Simulation summary

When NbWC (space group P3m1, No. 156) is calculated with r²SCAN, the total magnetic moment per formula unit is 0.00 μB.
When Li3Cr3TiO8 (space group R-3m, No. 166) is calculated with r²SCAN+U, the total magnetic moment per formula unit is 0.00 μB.
We ran r²SCAN+rVV10 on MgScSbO5 (space group Cmc21, No. 36) and found that its total magnetic moment per formula unit is 0.00 μB.
When Ca36SnN12Te17 (space group C2, No. 5) is calculated with r²SCAN, the total magnetic moment per formula unit is 0.00 μB.
We ran r²SCAN0 on FeTaO4 (space group I-4m2, No. 119) and found that its total magnetic moment per formula unit is 0.00 μB.
We ran PBE on TiAl4C4 (space group P-3m1, No. 164) and found that its total magnetic moment per formula unit is 0.00 μB.
When W3Ni2Ir3 (space group Amm2, No. 38) is calculated with r²SCAN, the total magnetic moment per formula unit is 0.00 μB.
When CaMg15Nb32O96 (space group C2, No. 5) is calculated with r²SCAN, the total magnetic moment per formula unit is 0.00 μB.
When Fe2Co3PtNi6 (space group Pm, No. 6) is calculated with r²SCAN (remark: another spin order may be lower), the total magnetic moment per formula unit is 15.84 μB.
We ran r²SCAN on KCoS2 (space group Cmcm, No. 63) and found that its total magnetic moment per formula unit is 0.00 μB.
We ran r²SCAN on Ba2Sr2Zn3 (space group R-3m) and found that its total magnetic moment per formula unit is 0.29 μB.
When URh2Ga2 (space group Fmmm, No. 69) is calculated with HSE06, the total magnetic moment per formula unit is 0.00 μB.